Simulation summary

- Ba2AlSiP in P21/m, #11: r²SCAN+rVV10 average Bader volume of Ba 30.5 Å^3, average Bader volume of Al 13.3 Å^3, average Bader volume of Si 48.9 Å^3, average Bader volume of P 37.6 Å^3
- ThCd3 in P63/mmc, #194: r2SCAN average Bader volume of Th 26.1 Å^3, average Bader volume of Cd 24.4 Å^3
- Mg6RhIn2 in P-62m, #189: r2SCAN average Bader volume of Mg 7.8 Å^3, average Bader volume of Rh 48.1 Å^3, average Bader volume of In 45.4 Å^3
- Na2Sc2HfSe6 in C2/m: r²SCAN+rVV10 average Bader volume of Na 9.4 Å^3, average Bader volume of Sc 10.6 Å^3, average Bader volume of Hf 13.1 Å^3, average Bader volume of Se 35.5 Å^3
- Ba6Bi2PTe in P21/c: r²SCAN+rVV10 average Bader volume of Ba 35.4 Å^3, average Bader volume of Bi 70.2 Å^3, average Bader volume of P 43.6 Å^3, average Bader volume of Te 55.9 Å^3
- Y4RuRh in C2/c, #15: r2SCAN average Bader volume of Y 20.2 Å^3, average Bader volume of Ru 31.5 Å^3, average Bader volume of Rh 38.9 Å^3
- Ba2AcPaN4 in P2/m: r2SCAN average Bader volume of Ba 25.4 Å^3, average Bader volume of Ac 22.8 Å^3, average Bader volume of Pa 17.9 Å^3, average Bader volume of N 17.3 Å^3
- Mg5Au4 in P63/mcm: r2SCAN average Bader volume of Mg 6.1 Å^3, average Bader volume of Au 33.4 Å^3
- Cs2SiP2 in Ibam, #72: r²SCAN+rVV10 average Bader volume of Cs 38.8 Å^3, average Bader volume of Si 9.2 Å^3, average Bader volume of P 37.4 Å^3
- CoTe in P63/mmc, #194: r2SCAN average Bader volume of Co 12.2 Å^3, average Bader volume of Te 25.1 Å^3
- La12Ga6C in R-3: r2SCAN average Bader volume of La 29.7 Å^3, average Bader volume of Ga 35.4 Å^3, average Bader volume of C 17.1 Å^3
- Ag2BeSnSe4 in I-4: r²SCAN+rVV10 average Bader volume of Ag 22.9 Å^3, average Bader volume of Be 2.4 Å^3, average Bader volume of Sn 21.1 Å^3, average Bader volume of Se 30.9 Å^3
- CrTa2O6 in P21/c: r²SCAN+U average Bader volume of Cr 9.6 Å^3, average Bader volume of Ta 9.1 Å^3, average Bader volume of O 12.8 Å^3
- Sc3AlGe2 in Immm, #71: r2SCAN average Bader volume of Sc 12.2 Å^3, average Bader volume of Al 17.1 Å^3, average Bader volume of Ge 30.9 Å^3
- Ag6Zn2Ga in C2/c, #15: r2SCAN average Bader volume of Ag 17.7 Å^3, average Bader volume of Zn 13.6 Å^3, average Bader volume of Ga 15.3 Å^3
- La4IrTe2S in P2/m, #10: r²SCAN+rVV10 average Bader volume of La 23.3 Å^3, average Bader volume of Ir 35.2 Å^3, average Bader volume of Te 41.6 Å^3, average Bader volume of S 29.7 Å^3